At the PBE level, VReB2 (vanadium rhenium boride) [I4_1md] shows a total magnetic moment per formula unit of 0.00 μB.